Q: What does DFT-r2SCAN give for CrMoSi3C5 [R3m]?
A: The N(E) within ~0.2 eV of E_F is 0.133 states/eV per atom, the near-E_F spin polarization is 15.38 % and the maximum site-projected spin moment is 1.962 μB.